Calculated properties

formula  space group  system  method  remark  enthalpy of formation [eV atom⁻¹]  experiment
CsLaO2  R3m  -  DFT-r2SCAN  -  -2.83  -
Ta5Nb3Pt2  Amm2  -  DFT-PBEsol  -  -0.22  -
CaZrAl$_4$  F$\bar{4}$3m  -  DFT-r2SCAN  -  -0.39  -
Cu$_{11}$Ga  Cmmm  -  DFT-r2SCAN  -  -0.03  -
ilmenite-type CuVO$_3$  R$\bar{3}$  -  DFT-r2SCAN  -  -1.92  -
MoV$_3$S$_6$Se$_2$  C2/m  -  DFT-r2SCAN  -  -0.80  -
Ni$_2$CuAuSn$_8$  P4/mmm  SL with (m, n) = (2, 2)  DFT-PBEsol  -  -0.15  -
CsCaIrH$_6$  F$\bar{4}$3m  -  DFT-HSE06  doubtful: it includes the strain energy of another functional's geometry  -0.45  -
W-phase MgYZn$_2$  -  -  DFT-PBEsol  -  -0.34  -
TiSiC$_2$  Pmc2$_1$  -  PET-MAD-S 1.6 (machine-learned potential)  -  -0.29  -
Ho$_3$ScO$_6$  R$\bar{3}$  -  r²SCAN+rVV10  -  -3.99  -
Ir$_2$AgSn$_4$  R$\bar{3}$m  -  DFT-r2SCAN  -  -0.19  -
CaLa$_3$Ru  Cm  -  DFT-r2SCAN  -  -0.18  -
Ge2 O8 Pa1 Tb1  I-4m2, #119  -  DFT-r2SCAN  -  -2.90  -
NbNiPd  I4mm  -  DFT-HSE06  -  -0.34  -
beta-ZnP$_2$  P2$_1$/c  treated as non-magnetic  DFT-r2SCAN  -  -0.33  ZnP2 (phase not stated): formation enthalpy -24.3 kcal/mol, or -0.351 eV/atom (298 K)
Li$_2$CoO$_2$  P$\bar{3}$m1  -  DFT-r2SCAN  -  -1.62  -
CsPaBr$_6$  R$\bar{3}$m  -  r²SCAN+rVV10  -  -1.73  -
ScCoAl  Amm2  -  DFT-r2SCAN  -  -0.44  -
LuNiIn2  Cmcm  -  DFT-r2SCAN  -  -0.48  -
CdInVCl$_6$  C2  -  r²SCAN+U+rVV10  -  -1.30  -
Tl$_2$TbBiSe$_4$  P2/m  -  r²SCAN+rVV10  -  -1.05  -
CaSc4O6  C2/m  -  DFT-r2SCAN  -  -3.39  -
YMgSi$_2$  Pnma  -  DFT-r2SCAN  -  -0.47  -
Ca$_2$Tm$_6$CP$_6$  Fm$\bar{3}$m  -  DFT-r2SCAN  -  -1.35  -
Ca$_4$RhAg  P4/mmm  -  DFT-r2SCAN  -  -0.22  -
BaPt$_2$Zn  R$\bar{3}$m  -  DFT-r2SCAN  -  -0.73  -
ordered Ba$_{0.5}$Sr$_{0.5}$ZnSi  P$\bar{3}$m1  -  DFT-r2SCAN  -  -0.49  -
NaSrMnBr$_5$  C2/c  -  r²SCAN+U+rVV10  -  -1.73  -
Cu$_{15}$Mg$_8$MnO$_{32}$  C2/m  -  r²SCAN+U  -  -1.30  -
ScIr4B  P6/mmm  -  DFT-r2SCAN  -  -0.41  -
Ag$_4$Sc  I4/m  -  DFT-HSE06  doubtful: it includes the strain energy of another functional's geometry  -0.19  -